Calculations on CrB-type strontium monosilicide with r2SCAN yield a phonon energy at 50% accumulation of the 77 K electrical resistivity of 16 meV.
Calculations on TaTiN (space group P4/nmm, #129) with PBEsol+DMFT yield a maximum long-time d-shell magnetic moment in the paramagnetic phase of 0.247 μB, an instantaneous d-shell moment (maximum over sites) of 1.621 μB and a mass enhancement factor of 1.179.
With r2SCAN+rVV10, we obtain for RbLiZrTe3 (space group P21/m) a density-of-states mass of conduction electrons of 2.2 mₑ, an electron effective density of states (Nc) at 300 K of 8.1e+19 per cm³, an energy distance from the lowest conduction band to the next of 0.18 eV, a hole mass of 0.54 mₑ, a DOS effective mass m*_DOS (holes) of 1.6 mₑ and a VB effective density of states at 300 K of 4.9e+19 per cm³.
With r2SCAN, we obtain for Lu2Ni2Ga (space group Immm, #71) an atomic volume of 17.2 Å³/atom.
Calculations on a-Si0.57Ta0.33Al0.1O1.62N0.33 with a learned potential yield a ρ of 4.133 g/cm³, an atomic number density ρ_0 of 67.384 atoms/nm³ and a mean cationic coordination number of 4.355.
With r2SCAN+rVV10, we obtain for AgSn2As3 (space group Cc, #9) a shortest Ag–As bond length of 2.53 Å and a shortest Sn–As bond length of 2.58 Å.
Calculations on ordered Al0.5In0.5Zr2C (space group P-6m2, #187) (keeping the MgZr4InC2 lattice) with OFR2 yield a calculated band gap of 0.00 eV.
Calculations on Ca3Ni2Ge8 (space group Cmmm, #65) with r2SCAN yield a Bader partial charge averaged over Ca sites of 1.41 e, a Bader partial charge averaged over Ni sites of -0.45 e and a Bader partial charge averaged over Ge sites of -0.42 e.
With r2SCAN, we obtain for Co3RuAl4 (space group P4/mmm) a largest spin magnetic moment in an atom-centered sphere of 0.67 μB.
Calculations on AgAu6In (space group Amm2, #38) with r2SCAN yield a plasma frequency of 7.43 eV, a Fermi velocity v_F (rms) of 11.7 ×10⁵ m/s, a λ × ρ_0 of 10.8 ×10⁻¹⁶ Ω m², a minimum plasma frequency of 7.37 eV, a highest plasma frequency ω_p in any direction of 7.49 eV and a ρ_0λ along the best axis of 10.5 ×10⁻¹⁶ Ω m².
With r2SCAN+rVV10, we obtain for CeY2In3Te6 (space group C2/m, #12) a calculated minimum direct band gap of 0.51 eV.
Calculations on Ti substituting for Zn in zinc-blende ZnSe with r2SCAN with HSE06 band edges yield a no-phonon line energy for hole trapping by the defect in charge state 0 of 1.47 eV, an E_rel (h⁺ capture at q = 0) of 0.31 eV, a mean energy of the phonons coupled to hole capture by a centre of charge 0 of 24 meV, a lower-bound estimate of the Huang–Rhys parameter S for hole trapping in charge state 0 of 12.6, a classical nonradiative hole-trapping barrier (defect charge 0 before capture) of 1.09 eV and a peak emission energy E_em for hole capture at charge 0 (if radiative) of 1.16 eV.
Calculations on TiSi4C5 (space group I-4m2, #119) with PBEsol+DMFT yield a maximum long-time d-shell magnetic moment in the paramagnetic phase of 0.036 μB and an instantaneous d-shell moment (maximum over sites) of 1.442 μB.
With r2SCAN+rVV10 with HSE06 band edges, we obtain for Te substituting for Sb in Ba5Sb4 (space group Cmce, #64) (crystallographic site 8d, x/a = 0.2, y/b = 0, z/c = 0) a (0/+) charge transition level above the VBM of 0.34 eV, a (0/+) charge transition level below the CBM of 0.38 eV, a (−/0) charge transition level above the VBM of 0.43 eV and a (−/0) charge transition level below the CBM of 0.30 eV.
With r2SCAN, we obtain for PdBi (space group P2_1/c, #14) a ρ × λ (worst axis) of 15.3 ×10⁻¹⁶ Ω m².
Calculations on KCu2VS4 (space group Ama2, #40) with r2SCAN yield an elastic constant C44 of 9.9 GPa, an elastic constant C55 of 8.4 GPa and an elastic constant C66 of 7.4 GPa.
With r2SCAN+rVV10, we obtain for BaAgN (space group C2/m, #12) a mass density of 6.16 g/cm³.
With GAM, we obtain for RuCu6Pd2 (space group Immm, #71) (remark: doubtful: it includes the strain energy of another functional's geometry) a ΔE_f of 0.08 eV/atom.
With r2SCAN, we obtain for Bi3InMo2O12 (space group C2/c, #15) (temperature: 600 K) a grain-interior phonon thermal conductivity parallel to a at 100 nm grain size of 1.0 W/(m K), a κ_L ∥ b (within one 100 nm grain) of 0.84 W/(m K) and a lattice thermal conductivity along the c axis within a single 100 nm grain of 1.2 W/(m K).
Calculations on electrons trapped by the film itself in a-As40Se60 with HSE06 (remark: this method missed its lab check; a learned potential made the glass; only 3 of 6 sites gave a value) yield a standard deviation of the vertical -1 → 0 trap level above the valence band edge, taken over sites of 0.12 eV.
With r2SCAN+U, we obtain for Mg2MnIrO6 (space group R3, #146) a η_Q(Mn) of 0.00.
Calculations on ScZrRuFe (space group F-43m, #216) with AM05 yield a ΔE_f of -0.37 eV/atom.
With r2SCAN, we obtain for Au3Ga2Al (space group Pmmn, #59) an Au 5d contribution to N(E_F) in states per eV per Au atom of 0.10, a Ga 4s contribution to N(E_F) in states per eV per Ga atom of 0.11, a Ga 4p contribution to N(E_F) in states per eV per Ga atom of 0.27 and an Al 3p contribution to N(E_F) in states per eV per Al atom of 0.25.
With r2SCAN, we obtain for La2Rh4AgSn3 (space group P-4m2, #115) a density of states at the Fermi energy of 0.50 per eV per atom.
With r2SCAN, we obtain for Ti2TaW (space group Imma, #74) a μ_0M of 0.24 T and a spin polarisation at the Fermi level of 8 %.
With linear response in r2SCAN, we obtain for YZr3N4 (space group R-3m, #166) (spin-orbit: if heavy) an electron-phonon interaction constant λ of 0.70.
With r2SCAN, we obtain for Ba12Sr6Mg (space group R-3) an elastic constant C15 of -0.5 GPa.
With r2SCAN, we obtain for NbNiSi (space group Pnma) an avg. on-site spring constant k of Nb of 215 N/m, an avg. on-site spring constant k of Ni of 162 N/m and an avg. on-site spring constant k of Si of 225 N/m.
With HSE06, we obtain for a W vacancy in ordered W0.5Mo0.5TeSe (space group P-6m2, #187) (remark: further charges may be stable) a (2−/−) charge transition level above the VBM of 0.76 eV and a (2−/−) charge transition level below the CBM of 0.30 eV.
With HSE06, we obtain for RaNp(PO4)2 (space group C2/c) a calculated band gap of 3.84 eV.
With r2SCAN+rVV10, we obtain for a (0001)-oriented surface of Ta2W2O11 (space group R-3m, #166) (outermost layer O, subsurface W) a cleavage energy of 38.1 meV/Å^2 and an isotropic part of the surface stress tensor (positive for tension) of -0.5 N/m.
With r2SCAN+rVV10, we obtain for Ba4OI6 (space group P6_3mc, #186) an average Bader volume of Ba of 27.8 Å3, an average Bader volume of O of 17.8 Å3 and an average Bader volume of I of 49.8 Å3.